1. HfTiMoB2 (Amm2): PBEsol with the coupling to phonons electronic specific heat coefficient γ 12.18 mJ/(mol K²)
2. Nb2Se (P4/nmm): PBEsol with the coupling to phonons electronic specific heat coefficient γ 7.82 mJ/(mol K²)
3. Sr2Hg (I4/mmm): PBEsol with the coupling to phonons electronic specific heat coefficient γ 6.39 mJ/(mol K²)
4. Mg2IrH4 (C2/m): PBEsol with the coupling to phonons electronic specific heat coefficient γ 3.44 mJ/(mol K²)
5. Ba2Hg (I4/mmm): PBEsol with the coupling to phonons electronic specific heat coefficient γ 11.75 mJ/(mol K²)
6. yttrium(II) oxide (Fm-3m): PBEsol with the coupling to phonons electronic specific heat coefficient γ 3.68 mJ/(mol K²)
7. ThSiI (P-3m1): PBEsol with the coupling to phonons electronic specific heat coefficient γ 2.63 mJ/(mol K²)
8. Hf2PdH2 (I4/mmm): PBEsol with the coupling to phonons electronic specific heat coefficient γ 14.51 mJ/(mol K²)
9. LaCd2 (P6/mmm): PBEsol with the coupling to phonons electronic specific heat coefficient γ 8.92 mJ/(mol K²)
10. Zr6IrPb2 (P-62m): PBEsol with the coupling to phonons electronic specific heat coefficient γ 40.59 mJ/(mol K²)
11. Nb2GeB2 (P-6m2): PBEsol with the coupling to phonons electronic specific heat coefficient γ 6.38 mJ/(mol K²)
12. LaPtSi (I41md): PBEsol with the coupling to phonons electronic specific heat coefficient γ 8.57 mJ/(mol K²)